DFT results

compound & space group & method & result \\
\hline
C15H18N2 & P-1 & r2SCAN+rVV10 shifted to the HSE06 gap & principal refractive index at 589 nm (39° from a) 1.65; 589 nm refractive index for polarization 52° off the c-axis 1.82; refractive index at 589 nm in a direction 42° from the b axis 1.98 \\
Zn2P2S6 & R-3, no. 148 & r2SCAN+rVV10 shifted to the HSE06 gap & refractive index perpendicular to the c axis at 589 nm 2.76; RI at 589 nm (along c) 2.35 \\
magnesium cobalt vanadium oxide (Mg14CoVO16) & P4/mmm, no. 123 & r2SCAN+U shifted to the HSE06 gap & refractive index perpendicular to the c axis at 589 nm 1.76; RI at 589 nm (along c) 1.77 \\
GeIr2Se5 & P2/m, no. 10 & r2SCAN+rVV10 shifted to the HSE06 gap & n_b(589 nm) 4.06; 589 nm refractive index for polarization 4° off the c-axis 4.12; refractive index at 589 nm for light polarized almost perpendicular to the bc plane 4.33 \\
calcium bismuth fluoride (Ca2BiF) & P4/nmm, no. 129 & r2SCAN shifted to the HSE06 gap & refractive index perpendicular to the c axis at 589 nm 3.47; RI at 589 nm (along c) 2.93 \\
HoMn2O5 & Pbam & r2SCAN+U shifted to the HSE06 gap & refractive index n_a at 589 nm 2.25; n_b(589 nm) 2.39; RI at 589 nm (along c) 2.43 \\
CaNi2(P2O7)2 & P1, no. 1 & r2SCAN+U shifted to the HSE06 gap & 589 nm refractive index for polarization 36° off the c-axis 1.16; principal refractive index at 589 nm (33° from a) 1.77; refractive index at 589 nm in a direction 42° from the b axis 1.97 \\
K2PbPuSe4 & P2/m & r2SCAN+rVV10 shifted to the HSE06 gap & refractive index at 589 nm for light polarized almost perpendicular to the bc plane 2.48; 589 nm refractive index for polarization 8° off the c-axis 2.51; n_b(589 nm) 2.62 \\
rubidium thallium platinum fluoride (RbTlPtF6) & P312, no. 149 & r2SCAN shifted to the HSE06 gap & refractive index perpendicular to the c axis at 589 nm 1.62; RI at 589 nm (along c) 1.59 \\
Ra2OIF & C2/m, no. 12 & r2SCAN+rVV10 shifted to the HSE06 gap & principal refractive index at 589 nm (16° from a) 1.86; 589 nm refractive index for polarization 46° off the c-axis 1.89; n_b(589 nm) 1.89 \\
rubidium copper magnesium sulfide (RbCuMgS2) & Cmme, no. 67 & r2SCAN+rVV10 shifted to the HSE06 gap & refractive index n_a at 589 nm 2.12; n_b(589 nm) 2.09; RI at 589 nm (along c) 2.14 \\
Ba3CaGe2O8 & P-3m1 & r2SCAN shifted to the HSE06 gap & refractive index perpendicular to the c axis at 589 nm 1.82; RI at 589 nm (along c) 1.88 \\
TlP2 & P21/c & r2SCAN+rVV10 shifted to the HSE06 gap & 589 nm refractive index for polarization 22° off the c-axis 4.26; n_b(589 nm) 4.36; principal refractive index at 589 nm (41° from a) 4.82 \\
As6O13 & P2_1/m, no. 11 & r2SCAN shifted to the HSE06 gap & principal refractive index at 589 nm (17° from a) 2.10; 589 nm refractive index for polarization 16° off the c-axis 2.16; n_b(589 nm) 2.16 \\
Ce4O3Cl4 & Pmm2, no. 25 & r2SCAN+U shifted to the HSE06 gap & refractive index n_a at 589 nm 2.42; n_b(589 nm) 2.36; RI at 589 nm (along c) 2.16 \\
LaBO3 & P-1, no. 2 & r2SCAN shifted to the HSE06 gap & refractive index at 589 nm in a direction 62° from the b axis 1.75; 589 nm refractive index for polarization 24° off the c-axis 1.83; refractive index at 589 nm in a direction 33° from the b axis 1.85 \\
LiUO2(PO4) & P-1 & r2SCAN shifted to the HSE06 gap & principal refractive index at 589 nm (46° from a) 1.70; principal refractive index at 589 nm (45° from a) 1.74; refractive index at 589 nm in a direction 43° from the b axis 1.77 \\
monoclinic Ba2BiSbO6 & - & r2SCAN shifted to the HSE06 gap & n_b(589 nm) 2.22; principal refractive index at 589 nm (21° from a) 2.23; 589 nm refractive index for polarization 14° off the c-axis 2.25 \\
rubidium cadmium gold selenide (RbCdAuSe2) & Cmme, no. 67 & r2SCAN+rVV10 shifted to the HSE06 gap & refractive index n_a at 589 nm 2.51; n_b(589 nm) 2.59; RI at 589 nm (along c) 2.53 \\
calcium nickel iridium oxide (Ca2NiIrO6) & P2_1/c, no. 14 & r2SCAN+U shifted to the HSE06 gap & principal refractive index at 589 nm (23° from a) 3.21; 589 nm refractive index for polarization 60° off the c-axis 3.40; refractive index at 589 nm in a direction 18° from the b axis 3.77 \\
lithium thallium lead oxide (LiTlPbO4) & Imma, no. 74 & r2SCAN shifted to the HSE06 gap & refractive index n_a at 589 nm 2.22; n_b(589 nm) 2.20; RI at 589 nm (along c) 2.22 \\
KAm2NbO6 & C2/m & r2SCAN shifted to the HSE06 gap & 589 nm refractive index for polarization 45° off the c-axis 2.05; principal refractive index at 589 nm (29° from a) 2.07; n_b(589 nm) 2.08 \\
samarium iridium oxide (Sm3IrO7) & Pm, no. 6 & r2SCAN shifted to the HSE06 gap & n (λ = 589 nm, E nearly ⊥ ab) 2.30; principal refractive index at 589 nm (7° from a) 2.46; n_b(589 nm) 2.54 \\
sodium lithium osmium bromide (NaLiOsBr6) & P-31c, no. 163 & r2SCAN+rVV10 shifted to the HSE06 gap & refractive index perpendicular to the c axis at 589 nm 1.98; RI at 589 nm (along c) 2.15 \\